Simulation summary

TiPdGe (Pnma); DFT-LDA; volume of the conventional unit cell (12 atoms): 177.3 Å³
AgReF6 (R-3); r2SCAN meta-GGA; unit cell volume (hexagonal axes, Z = 3): 370.8 Å³; volume per atom: 15.45 Å³